[r²SCAN] Na₅YMo₄O₁₆ [I4₁/a]: me* in the ab plane = 4.2 m_e, me*[001] = 7.7 m_e
[r²SCAN] LaIr₂Si [I4₁/amd]: interband contribution to ε2 at 0.5 eV = 32, interband contribution to ε2 at 0.75 eV = 32, interband contribution to ε2 at 1 eV = 27, interband contribution to ε2 at 1.25 eV = 31, interband contribution to ε2 at 1.5 eV = 28, interband contribution to ε2 at 2 eV = 23
[r²SCAN] La₃Zn₄Sn₄ [C2/m]: Bader volume averaged over La sites = 24.7 Å³, Bader volume averaged over Zn sites = 19.8 Å³, Bader volume averaged over Sn sites = 30.5 Å³
[r²SCAN] Y₃Zn₂Al₃ [Cmcm]: electric field gradient Vzz at Zn = 2.78 ×10²¹ V/m², quadrupole asymmetry parameter for zinc = 0.13, magnitude of CQ(Zn) = 8.21 MHz, max. NQR freq. (Zn) = 2.45 MHz
[r²SCAN] CuAg₃Hg₂Si₂S₈ [P1]: CBM effective mass = 0.20 m_e
[rVV10] Sn₂BiNbO₆ [R3]: minimum optical phonon frequency ω_min at the Γ point (imaginary modes negative) = 55.03 cm-1
[r²SCAN] ordered Mg₀.₈₇₅Cd₀.₀₆₂₅Zn₀.₀₆₂₅O [P4/mmm]: vibrational free energy at 50 K = 69 meV/atom, vibrational free energy at 100 K = 69 meV/atom, vibrational free energy at 200 K = 64 meV/atom, vibrational free energy at 298 K = 51 meV/atom, vibrational free energy at 600 K = -22 meV/atom, vibrational free energy at 1000 K = -175 meV/atom
[r²SCAN] ScZr2 [Cmcm]: average phonon frequency of the Sc atoms = 174 cm-1, average phonon frequency of the Zr atoms = 133 cm-1
[r2SCAN with spin–orbit coupling] Ge(SO₄)₂ (germanium(IV) sulfate) [C2/c], hole carriers (remark: The holes are so heavy that they may hop rather than move in bands, which the calculation assumes): (S²σ/τ)_max at T = 300 K = 7.6 ×10¹⁰ W/(m K² s), (S²σ/τ)_max at T = 600 K = 8.9 ×10¹⁰ W/(m K² s), (S²σ/τ)_max at T = 900 K = 9.0 ×10¹⁰ W/(m K² s)
[r2SCAN+rVV10] RbO(011) (Immm)/BN(0001) (P6₃/mmc) interface: ideal work of separation (W_sep) = 0.240 J/m², minimum distance across the interface d_min = 3.24 Å, interface dipole barrier = -0.122 eV
[r²SCAN] ScAl₅As₅Se [P1]: density of states within about 0.4 eV of the Fermi energy = 0.158 states/eV per atom
[r²SCAN] Y₆Sc₄Al₂PN₁₁ [P1]: unit-cell parameter a = 6.612 Å, b = 6.629 Å, length of lattice vector c = 7.751 Å
[r²SCAN] V₅W₂Cr₂ [P1̄]: mean Bader charge on vanadium atoms = 0.38 e, mean Bader charge on tungsten atoms = -0.76 e, mean Bader charge on chromium atoms = -0.18 e
[r²SCAN] WNi₂Cu [P4/mmm]: resistivity–mean free path product along the worst axis = 10.3 ×10⁻¹⁶ Ω m²
[r²SCAN] Zn₅Ga₂Al₁₂ [Immm]: Re(ε) at 633 nm = -31, ε2 at 633 nm = 43
[r2SCAN+U] K2MnO4 [Pnma]: bulk modulus = 31 GPa